compound  space group  functional  remark  result
Sr3Ge2B6O16  P-1  HSE  -  lattice thermal conductivity along a at 300 K by the Boltzmann equation in HSE06 3.43 W/(m K); lattice thermal conductivity along b at 300 K by the Boltzmann equation in HSE06 2.00 W/(m K); lattice thermal conductivity along c at 300 K by the Boltzmann equation in HSE06 3.79 W/(m K); free path beyond which half of the heat is carried at 300 K by the Boltzmann equation in HSE06 24.1 nm; mean lattice thermal conductivity with one isotope of each element at 300 K by the Boltzmann equation in HSE06 3.08 W/(m K); share of the heat-carrying phonons' scattering that is by four-phonon collisions at 300 K by the Boltzmann equation in HSE06 10.0 %
double perovskite Sm2CoMnO6  -  HSE  without scattering by spins  lattice thermal conductivity along a at 300 K by the Boltzmann equation in HSE06 5.81 W/(m K); lattice thermal conductivity along b at 300 K by the Boltzmann equation in HSE06 5.27 W/(m K); lattice thermal conductivity along c at 300 K by the Boltzmann equation in HSE06 6.29 W/(m K); mean lattice thermal conductivity with one isotope of each element at 300 K by the Boltzmann equation in HSE06 6.05 W/(m K); lattice thermal conductivity in its best direction at 300 K by the Boltzmann equation in HSE06 6.94 W/(m K)
Te2O5  C2/c  HSE  -  lattice thermal conductivity along a at 300 K by the Boltzmann equation in HSE06 5.17 W/(m K); lattice thermal conductivity along b at 300 K by the Boltzmann equation in HSE06 2.97 W/(m K); lattice thermal conductivity along c at 300 K by the Boltzmann equation in HSE06 7.58 W/(m K); free path beyond which half of the heat is carried at 300 K by the Boltzmann equation in HSE06 35.4 nm; mean lattice thermal conductivity with one isotope of each element at 300 K by the Boltzmann equation in HSE06 5.57 W/(m K); share of the heat-carrying phonons' scattering that is by four-phonon collisions at 300 K by the Boltzmann equation in HSE06 6.7 %
ordered AgCd0.5Zn1.5GaS4  P1  HSE  -  lattice thermal conductivity along a at 300 K by the Boltzmann equation in HSE06 4.06 W/(m K); lattice thermal conductivity along b at 300 K by the Boltzmann equation in HSE06 3.73 W/(m K); lattice thermal conductivity along c at 300 K by the Boltzmann equation in HSE06 3.92 W/(m K); free path beyond which half of the heat is carried at 300 K by the Boltzmann equation in HSE06 185.6 nm; mean lattice thermal conductivity with one isotope of each element at 300 K by the Boltzmann equation in HSE06 3.93 W/(m K); share of the heat-carrying phonons' scattering that is by four-phonon collisions at 300 K by the Boltzmann equation in HSE06 20.1 %